DFT results

Compound & Theory & Result \\
\hline
P6$_{3}$/m Si$_{3}$N$_{4}$(10$\bar{1}$0) with a F$\bar{4}$3m GaAs(110) overlayer & r2SCAN+rVV10 & work of separation 1.64 J/m²; d$_{min}$ (film–substrate) 1.89 Å; potential step due to the interface dipole -1.34 eV \\
Pa-3 FeS2(100) on Cmc21 HfGeTe4(010) & r2SCAN+rVV10 & work of separation 0.433 J/m²; d$_{min}$ (film–substrate) 2.61 Å; potential step due to the interface dipole 0.446 eV \\
P21/m MoTe2(001) on Fm-3m TiC(100) & r2SCAN+rVV10 & work of separation 0.576 J/m²; d$_{min}$ (film–substrate) 2.88 Å; contact potential 0.189 eV \\
P$\bar{6}$m2 WN(0001) with an Im$\bar{3}$m W(111) overlayer, lattice match 2 & r2SCAN+rVV10 & work of separation 6.51 J/m²; d$_{min}$ (film–substrate) 2.52 Å; contact potential -0.969 eV \\
Fm$\bar{3}$m Mg$_{2}$Sn(111) with a P3$_{1}$21 GaAsO$_{4}$(0001) overlayer & r2SCAN+rVV10 & work of separation 2.24 J/m²; d$_{min}$ (film–substrate) 1.89 Å \\
R$\bar{3}$m KLaS$_{2}$(0001) with a P6$_{3}$/mmc WSe$_{2}$(0001) overlayer & r2SCAN+rVV10 & work of separation 0.21 J/m²; d$_{min}$ (film–substrate) 3.26 Å; potential step due to the interface dipole 1.25 eV \\
Cmcm NbB(010) with a Fm$\bar{3}$m Au(111) overlayer, lattice match 3 & r2SCAN+rVV10 & work of separation 3.57 J/m²; d$_{min}$ (film–substrate) 2.70 Å; contact potential 1.16 eV \\
R$\bar{3}$c LaAlO$_{3}$(11$\bar{2}$0) with a Fd$\bar{3}$m Ca$_{2}$Ta$_{2}$O$_{7}$(110) overlayer & r2SCAN+rVV10 & work of separation 1.06 J/m²; d$_{min}$ (film–substrate) 1.95 Å; potential step due to the interface dipole 0.301 eV \\